With r2SCAN+U+rVV10 shifted to the HSE06 gap, we obtain for FeTl₃Na₃Br₈ (C2/m) an onset of direct absorption at 1 per μm of 3.94 eV, a theoretical onset above band gap of 0.43 eV, an onset of direct absorption at 10 per μm of 4.78 eV, a direct absorption at 589 nm of 0.00 per μm and an efficiency of an ideal solar cell 0.5 μm thick by direct absorption of 0.2 %.
Calculations on F on the O site (FO) in K₃CO₃F (R3̄c) with r2SCAN with HSE06 band edges yield a zero phonon line (electron capture at charge +1) of 3.06 eV and a classical barrier to nonradiative capture (electron capture at charge +1) of 0.00 eV.
Calculations on ordered Zr₁.₅Ti₁.₅Sn (P3̄m1) (superlattice period 2 + 2) with GGA-PBEsol yield a reflectance at 589 nm of 53.71 %, a refractive index at 589 nm of 3.042, an extinction coefficient at 589 nm of 3.154, a refractive index at 193 nm of 1.462 and an extinction coefficient at 193 nm of 2.509.
Calculations on TaNb₂MoC₄ (Pmmm) with HSE yield a density of states within about 0.2 eV of the Fermi level of 0.337 states/eV per atom.
With r²SCAN, we obtain for Sc3TiAs4 (Cmmm) a mean Bader basin volume (Sc) of 10.9 Å³, a mean Bader basin volume (Ti) of 10.8 Å³ and a mean Bader basin volume (As) of 28.3 Å³.
With r2SCAN+U, we obtain for Ni₂LaNO₅ (C2/m) (remark: the magnetic order is undecided) a net moment of 0.00 μB per atom.
Calculations on V6MoSe14 (R3) with r2SCAN+D4 yield an exfoliation energy of 18.8 meV/Å².
Calculations on FeSi4P4 (P1) with r²SCAN yield a Frohlich binding (hole) of 16 meV and a Frohlich binding (electron) of 8 meV.
With r²SCAN, we obtain for AlRh₃Ca₂Si₄ (P4̄m2) a states at the Fermi level per eV per atom of its element (Ca 3d) of 0.37, a states at the Fermi level per eV per atom of its element (Rh 4d) of 0.59, a states at the Fermi level per eV per atom of its element (Al 3p) of 0.18 and a states at the Fermi level per eV per atom of its element (Si 3p) of 0.46.
Calculations on PuBa₂O₃ (Cmc2₁) with r²SCAN yield a hole mass (along c) of 16 m_e.
Calculations on AuNb₂Ti (P4/mmm) with r²SCAN yield a resistivity times mean free path along worst axis of 12.2 ×10⁻¹⁶ Ω m².
With r²SCAN, we obtain for Ga₂CuHf (P4/mmm) a colour CIELAB (L*) of 77, a colour CIELAB (a*) of -3, a colour CIELAB (b*) of -2 and a colour CIELAB (C*) of 3.
With DFT-LDA, we obtain for ZnCsSb (R3m) a hole mass (harmonic mean over directions) of 0.092 m_e, a shear modulus (Hill average) of 9.97 GPa, a Young's modulus (Hill average) of 26.72 GPa, an elastic constant C11 of 71.51 GPa and an elastic constant C12 of 24.04 GPa.
Calculations on the CaGeN (010) surface (C2/m) with r²SCAN yield a work function of 4.26 eV.
Calculations on MnMgTl₂F₆ (Fm3̄m) with r2SCAN + spin-orbit coupling yield a magnetic anisotropy constant of -0.035 MJ/m³ and a magnetic anisotropy energy of -0.031 meV per magnetic atom.
Calculations on In₂Pd₉Sb (P4/mmm) with r²SCAN yield an electrons per atom (filled shells, Sb 5s) of 1.6, a band centre from the Fermi level (filled shells, Sb 5s) of -9.69 eV, an electrons per atom (filled shells, Sb 5p) of 3.0 and a band centre from the Fermi level (filled shells, Sb 5p) of -4.83 eV.
Calculations on the (010) surface of TlTi6O4N4 (Pmmn) with RPBE yield an adsorption energy of CO by RPBE of -0.02 eV.
With r²SCAN, we obtain for In₅Ru₂Zr₄ (P2/m) an energy of formation of -0.47 eV per atom.
With r²SCAN, we obtain for Fe₃TiC (Pm3̄m) a site moments (Ti) of -0.48 μB.
With PBE0, we obtain for C on O's site next to Ga on In's site in bixbyite In2O3 (Ia-3) a transition level above valence band (+4/+3) of 2.55 eV and a transition level above valence band (+3/+2) of 2.66 eV.
Calculations on the CuZr₄P (001) surface (P4/mcc) (terminated by 4 Zr over CuP) with r²SCAN yield a work function of 3.94 eV.
Calculations on Cmcm ScSi(010) on a Pmn2₁ Cu₃AsS₄(010) substrate with r2SCAN+rVV10 yield a shortest distance across of 2.16 Å and an interface dipole of -2.41 eV.
With HSEsol+SOC, we obtain for MoPtAl2 (P4/mmm) (-1% biaxial strain in the (001) plane) a lowest optical phonon at the zone centre (negative if imaginary) of 107.8 cm⁻¹.
With r2SCAN+U, we obtain for Ti₂Ce₂O₇ (Fd3̄m) an energy above hull of 14 meV/atom and a density of 5.81 g/cm³.
With r2SCAN + spin-orbit coupling, we obtain for holes in BaSr2As4 (Fdd2) (remark: The undoped crystal's own electrons and holes change the coefficient by 10 μV/K or more up to 10¹⁸ per cm³ at 600 K and up to 10¹⁹ at 900 K, and the second set's often at heavier doping and lower temperature too. Those values, of which some even have their sign reversed, hang on the gap, and on giving electrons and holes the same relaxation time. r2SCAN usually makes a gap too narrow. HSE06 gives these bands a gap of 1.11 eV) a Seebeck coefficient at 300 K (doping 1e+18 per cm³) of 653 μV/K, a Seebeck coefficient at 300 K (doping 1e+19 per cm³) of 455 μV/K, a Seebeck coefficient at 300 K (doping 1e+20 per cm³) of 259 μV/K and a Seebeck coefficient at 300 K (doping 1e+21 per cm³) of 87 μV/K.
Calculations on the α-CaSiO₃ (112) surface (C2/c) with r2SCAN+rVV10 yield a surface energy of 1.01 J/m².
With r²SCAN, we obtain for GaPt₂Sb (P6̄m2) a nearest neighbours (Pt–Pt) of 2.64 Å, a nearest neighbours (Pt–Ga) of 2.66 Å and a nearest neighbours (Pt–Sb) of 2.70 Å.
Calculations on rock-salt LaSb (Fm-3m) with DFT-LDA yield a bulk modulus of 61 GPa. When it is measured, the bulk modulus is 71.5 GPa.
With r²SCAN, we obtain for Ba2H3F (Pmc21) an electrons per atom (filled shells, Ba 5p) of 6.0, a band centre from the valence band top (filled shells, Ba 5p) of -11.24 eV, an electrons per atom (filled shells, H 1s) of 1.7, a band centre from the valence band top (filled shells, H 1s) of -0.64 eV, an electrons per atom (filled shells, F 2p) of 5.8 and a band centre from the valence band top (filled shells, F 2p) of -3.66 eV.
Calculations on Mn₈Ge₂B₃ (Pmmn) with r²SCAN yield a shear modulus of 99.8 GPa, a Young's modulus of 236 GPa, a Poisson ratio of 0.18, a density of 6.83 g/cm³, a hydrostatic bulk modulus of 124 GPa and a universal anisotropy index of 0.15.
Calculations on Sn₅Cu₃Ir₂Hf₄Sc (C2) with r²SCAN yield a bulk modulus of 125 GPa.
Calculations on C₆H₅O₄N₃ (P1̄) with r2SCAN+rVV10 yield an energy of formation of -0.10 eV per atom.